Simulation summary

We ran DFT-HSE06 on Pd3Al5 [Pmmm] and found that its computed band gap Eg is 0.0 eV.
When interstitial In in delafossite CuInO2 [R-3m] (in the growth that favours it most) is calculated with r2SCAN with HSE06 band edges (remark: further charges may be stable), the formation energy ΔEf with the Fermi level at the center of the bandgap is 3.45 eV.